formula	symmetry	system	functional	remark	result
Co2Hf3Ge4	C2/m	-	HSE12	doubtful: a missing or small moment may come from starting with too little spin, or none	density of electronic states g(E) within roughly 0.4 eV on either side of the Fermi level 0.319 states/eV per atom
TaNb3Fe4Co4Ga4	P-43m	-	GGA-PBEsol	-	D_calc 9.883 g cm⁻³; nearest-neighbor distance averaged over all atoms 2.535 Å; cell length a 5.860 Å; average distance between Nb and its 8 nearest neighbours 2.538 Å; average distance between Ta and its 8 nearest neighbours 2.536 Å
CuZrP2	P4/nmm	at 6 GPa	r2SCAN+D3(BJ)-ATM	-	density of electronic states g(E) within roughly 0.2 eV on either side of the Fermi level 0.302 states/eV per atom
Mg2ZnCrN4	I-42m	-	r2SCAN meta-GGA	-	energy above hull (E_hull) 37 meV per atom; crystal binding energy relative to isolated atoms 4.08 eV atom⁻¹; D_calc 3.93 g cm⁻³
TaGe	Immm	-	r2SCAN meta-GGA	-	resistivity × MFP, worst axis 41.4 ×10⁻¹⁶ Ω m²
TlAg3F7	Cm	-	HSE06 hybrid DFT	-	calculated E_g^dir 0.45 eV
La6IrPd3	P21/c	Mössbauer signal from 193Ir nuclei	r2SCAN meta-GGA	-	Ir isomer shift δ (vs. Ir metal) 3.92 mm/s
Mn4CoNi3Ge4	Pm	-	r2SCAN meta-GGA	-	total magnetic moment per atom 0.00 μB per atom
K2Cu2Cl5	Ima2	-	r2SCAN+rVV10	-	magnetic polarization J 0.033 T; DOS spin polarization at E_F -82 %
Mg4NiO5	I4/mmm	temperature: 300	Boltzmann equation in PET-OMat, on a structure that the potential relaxed and DFT didn't	-	directionally averaged lattice contribution to the thermal conductivity at 300 K (MLFF + BTE) 21.29 W m-1 K-1; largest principal value of the lattice thermal conductivity tensor at 300 K (machine learning interatomic potential, phonon BTE) 24.22 W m-1 K-1; LTC in the most thermally resistive direction at 300 K from the phonon Boltzmann equation with MLIP force constants 15.42 W m-1 K-1; lattice thermal conductivity anisotropy ratio κ_max/κ_min at 300 K (BTE, machine-learned potential) 1.57; isotopically pure mean κ_L at 300 K (MLIP, BTE) 22.59 W m-1 K-1; phonon ⟨Γ/ω⟩ at 300 K (MLIP, BTE) 1.10 %
CmSCl	P21/c	-	HSE06 hybrid DFT	-	calculated VBM–CBM gap 3.69 eV
CaPt2Si	Pnma	-	r2SCAN meta-GGA	-	CIELAB lightness 74; CIELAB a* (+ red, − green) 1; b* (CIELAB color) 0.00; colour coordinate C* (CIELAB) 1
YHCl2	P63/mmc	-0.5% uniaxial strain along [1-100]	HSE06+D3(BJ)	-	calculated E_g^dir 5.348 eV; hole effective mass (harmonic mean over directions) 1.437 m_0; strain energy E_s 0.169 meV per atom; σ_uniaxial (tensile > 0) -0.579 GPa
TaVAl	Imma	-	MACE-MPA-0 (machine-learned potential)	-	mean atomic volume 15.7 Å^3/atom
Ag2P2O7	C2/c	-	r2SCAN meta-GGA	-	band gap pressure coefficient 0.0 meV/GPa; calculated band gap volume deformation potential 0.00 eV; d ln μ/d ln V of the magnetic moment μ -0.18; modulus of hydrostatic compression 34.0 GPa
TaNiPt2	I4/mmm	(111) surface, no spin	r2SCAN meta-GGA	-	surface energy γ 2.55 J/m2
Rb2LaScS4	P2/m	-	MACE-MPA-0 (machine-learned potential)	without LO-TO splitting	highest phonon wavenumber at q = 0 (without LO–TO splitting) 266 1/cm
Sc2GaF9	P-3m1	-3.6% uniaxial strain along [0001], other dimensions held	HSE06 hybrid DFT	-	nearest-neighbor distance averaged over all atoms 1.922 Å; shortest Sc–X distance (X in the first shell) 1.988 Å; longest Sc–X distance (X = first-shell neighbor) 2.000 Å
La3CuSiSe7	P63	-	r2SCAN+rVV10	-	absolute value of the nuclear quadrupole coupling constant of copper 37.1 MHz; max. NQR freq. (Cu) 18.6 MHz; V_zz at the Si nucleus -0.67 ×10²¹ V/m²; asymmetry parameter of the electric field gradient at Si 0.00
amorphous Si70Na30 oxide	-	-	r2SCAN+rVV10	a learned potential made the glass	average Na Born effective charge Z* 1.06 e; average O Born effective charge Z* -1.60 e; average Si Born effective charge Z* 3.09 e
Cs2In2Cl5	Imma	-	r2SCAN+rVV10	-	mean atomic volume 34.4 Å^3/atom
AlV2O4	Fd-3m	-	r2SCAN meta-GGA	-	bulk modulus B_0 216 GPa
kilchoanite (tricalcium disilicate)	-	-	r2SCAN meta-GGA	-	hole effective mass along [100] 5.7 m_0; hole effective mass along the b axis 13 m_0; m_h* (∥ c) 18 m_0
Na6O(AsO4)Br	F-43m	-	r2SCAN meta-GGA	-	energy above hull (E_hull) 7 meV per atom; crystal binding energy relative to isolated atoms 3.65 eV atom⁻¹; D_calc 2.85 g cm⁻³
SmRu2	Fd-3m	-	r2SCAN meta-GGA	-	total magnetic moment without the 4f contribution 0.32 μB per formula unit; magnetization μ₀M without 4f moments 0.068 T; percentage spin polarisation at E_F without 4f moments -41
La2AgCd3	P-6m2	at 1.5 GPa	OFR2	-	mean atomic volume 24.2 Å^3/atom
BaCm2F8	C2/m	-	r2SCAN meta-GGA	-	mean atomic volume 15.2 Å^3/atom
SrPdCuGa2	P4/nmm	-	r2SCAN meta-GGA	-	11 component of the elastic stiffness tensor in Voigt notation 105 GPa; 12 component of the elastic stiffness tensor in Voigt notation 30.2 GPa; 13 component of the elastic stiffness tensor in Voigt notation 69.0 GPa; 33 component of the elastic stiffness tensor in Voigt notation 99.8 GPa; 44 component of the elastic stiffness tensor in Voigt notation 46.9 GPa; 66 component of the elastic stiffness tensor in Voigt notation 16.7 GPa
Sc2CdC	P63/mmc	-	r2SCAN meta-GGA	-	elastic shear modulus 41 GPa; E-modulus 105 GPa
La6Sb4O12Se3	Fd-3m	-	r2SCAN meta-GGA	-	n(Sb 5p) per atom summed over filled states 1.6; VBM-referenced center of mass of the occupied Sb 5p partial DOS -4.92 eV; n(O 2p) per atom summed over filled states 4.8; VBM-referenced center of mass of the occupied O 2p partial DOS -4.42 eV; n(Se 4p) per atom summed over filled states 4.8; VBM-referenced center of mass of the occupied Se 4p partial DOS -2.17 eV
SrMgB2O5	C2/c	-	r2SCAN+U, scaled to measurement	-	Mn²⁺ emission energy (r2SCAN+U) 1.82 eV
Ta3Cr	Immm	-	r2SCAN meta-GGA	-	mean Bader atomic volume of tantalum 17.3 Å3; mean Bader atomic volume of chromium 13.8 Å3